Simulation summary

Q: What does r²SCAN give for Mg2WIr5B2 (P4/mbm, no. 127)?
A: The highest NQR transition frequency for B is 0.103 MHz.

Q: What does r2SCAN+rVV10 give for Fr2CuAsBr6 (Fm-3m)?
A: The highest NQR transition frequency for Br is 148 MHz.

Q: What does r²SCAN give for SrY12Co6 (Im-3, no. 204)?
A: The highest NQR transition frequency for Co is 6.97 MHz.

Q: What does r2SCAN+U+rVV10 give for Cs2KCrBr6 (Fm-3m, no. 225)?
A: The highest NQR transition frequency for Br is 92.3 MHz.

Task: estimate the r²SCAN result for LaFe2GeN (Cmcm, no. 63).
Answer: highest NQR transition frequency for N 0.107 MHz